We ran PET-OMat-S (machine-learned potential) on lead titanium vanadium oxide (Pb2TiVO6) (P4/mmm, No. 123) and found that its cell volume is 123.8 Å³ and its number of formula units Z is 1.
We ran r²SCAN+U+rVV10 on cadmium manganese bromide (CdMn3Br8) (R-3m, No. 166) and found that its cell volume (hexagonal axes) is 988.6 Å³, its number of formula units Z is 3 and its volume per atom is 27.46 Å³.
When barium strontium lead oxide (BaSrPb2O6) (Imm2, No. 44) is calculated with MACE-MPA-0 (machine-learned potential), the cell volume is 317.9 Å³ and the number of formula units Z is 2.
We ran DFT-r2SCAN on intermetallic Mg3Sc2Ru (P4/mmm, No. 123) and found that its cell volume (6 atoms) is 125.6 Å³ and its volume per atom is 20.94 Å³.
When α-silver gallium oxide (R-3m, No. 166) is calculated with OFR2, the cell volume (hexagonal axes) is 143.1 Å³ and the number of formula units Z is 3.
We ran DFT-r2SCAN on stannite Ag2ZnSiSe4 (I-42m) and found that its cell volume (16 atoms) is 386.0 Å³ and its volume per atom is 24.13 Å³.
We ran CHGNet 0.3.0 (machine-learned potential) on B2 TiFe and found that its cell volume (2 atoms) is 25.82 Å³.
When MgV5H6 (C2/m) is calculated with DFT-r2SCAN, the cell volume (24 atoms) is 211.0 Å³ and the volume per atom is 8.790 Å³.
We ran DFT (LDA) on intermetallic AuCu (Amm2, No. 38) and found that its cell volume (4 atoms) is 58.84 Å³ and its volume per atom is 14.71 Å³.
When MgZr3N (Pm-3m) is calculated with DFT-r2SCAN, the cell volume (Z = 1) is 92.25 Å³.
We ran SevenNet-l3i5 (machine-learned potential) on titanium hafnium oxide (TiHf2O6) (C222, No. 21) and found that its cell volume is 419.9 Å³ and its number of formula units Z is 2.
We ran DFT-r2SCAN on TiNiSi4 (P4/mmm) and found that its cell volume is 87.31 Å³ and its number of atoms in the cell is 6.
When 2D layered perovskite cesium antimony iodide is calculated with r²SCAN+rVV10, the cell volume (14 atoms) is 631.0 Å³.
When La3YRu4Pb4Si4 (Cm, No. 8) is calculated with DFT-HSE06, the cell volume (Z = 2) is 698.1 Å³ and the volume per atom is 21.82 Å³.
We ran HSEsol on intermetallic ZnRuGa (Cmcm, No. 63) and found that its cell volume is 162.7 Å³ and its number of atoms in the cell is 12.
When BaCaScTaO6 (F-43m) is calculated with r²SCAN+D3(BJ)-ATM, the cell volume is 533.5 Å³ and the number of atoms in the cell is 40.
We ran PET-OMAD-S (machine-learned potential) on NbSi5Mo2Ru4 (I4/mmm, No. 139) and found that its cell volume is 318.9 Å³, its number of formula units Z is 2 and its volume per atom is 13.29 Å³.
When intermetallic VRu3 (Pm-3m, No. 221) is calculated with DFT-PBEsol, the cell volume is 53.08 Å³ and the number of formula units Z is 1.
We ran SCAN+rVV10 on intermetallic FeCo2Ni (P2/m, No. 10) and found that its cell volume is 43.09 Å³ and its number of atoms in the cell is 4.
When Mg3Zr2 (R-3m) is calculated with DFT-r2SCAN, the cell volume (hexagonal axes, 15 atoms) is 350.0 Å³.
When CdZn3Se4 (R3m) is calculated with DFT-r2SCAN, the cell volume (hexagonal axes) is 580.1 Å³ and the number of formula units Z is 3.
We ran DFT-PBEsol on bismuth aluminum gallium oxide (Bi2AlGaO6) (R3, No. 146) and found that its cell volume (hexagonal axes) is 344.2 Å³ and its number of formula units Z is 3.
We ran r²SCAN+rVV10 on Tl4SeI2 (Cmce, No. 64) and found that its cell volume (28 atoms) is 1069 Å³ and its volume per atom is 38.18 Å³.
When osmium trioxide (P21/c, No. 14) is calculated with r²SCAN+rVV10, the cell volume is 177.3 Å³ and the number of atoms in the cell is 16.
We ran DFT-PBEsol on lithium magnesium phosphate (Pnma, No. 62) and found that its cell volume (Z = 4) is 280.6 Å³.
When cobalt aluminide (P213, No. 198) is calculated with EAM (force field), the cell volume is 111.7 Å³ and the number of atoms in the cell is 8.
When CaBe2Ge2-type NdIr2Si2 is calculated with DFT-r2SCAN, the cell volume is 171.6 Å³, the number of atoms in the cell is 10 and the volume per atom is 17.16 Å³.
When dysprosium ruthenium silicide (DyRu2Si2) (I4/mmm, No. 139) is calculated with PET-OMat-S (machine-learned potential), the cell volume is 166.8 Å³ and the number of formula units Z is 2.
We ran r²SCAN+rVV10 on Li3Cd2Fe3S8 (Cc) and found that its cell volume is 1336 Å³, its number of atoms in the cell is 64 and its volume per atom is 20.87 Å³.
We ran r²SCAN0 on CdCl2-type nickel dichloride and found that its cell volume (hexagonal axes) is 190.4 Å³ and its number of atoms in the cell is 9.
When platinum tin iodide (PtSnI6) (R3, No. 146) is calculated with vdW-DF2, the cell volume (hexagonal axes, 24 atoms) is 1034 Å³.
We ran DFT-r2SCAN on calcium gadolinium thallium nitride (CaGd2TlN) (P4/mmm, No. 123) and found that its cell volume is 231.9 Å³ and its number of formula units Z is 2.